DFT results

Compound & Symmetry & Method & Electronic DOS in a window of about ±0.2 eV centered on the Fermi energy [states/eV per atom] & avg. Fermi velocity v$_F$ [10⁵ m/s] \\
\hline
BaSrZnGa & R3m, #160 & r²SCAN+D3(BJ) & 0.980 & 2.505 \\